First-principles data

| formula | symmetry | case | method | difference in reflectivity between polarization directions at a wavelength of 633 nm [points] |
|---|---|---|---|---|
| Li2AuSn | No. 216 | wavelength: 633, thickness: 10 | DFT-PBEsol | 0 |
| MgHf4N5 | No. 87 | wavelength: 633, thickness: 10 | DFT-PBEsol | 16 |